Calculated properties

## Sc₂CO (#166)
r²SCAN+rVV10 results
volume of the unit cell (hexagonal axes): 142.6 Å³
number of atoms in the cell: 12

## ordered Cd₀.₇₅Zn₀.₂₅S (#8)
PET-OMat-S (machine-learned potential) results
volume of the unit cell (16 atoms): 393.5 Å³
volume per atom: 24.59 Å³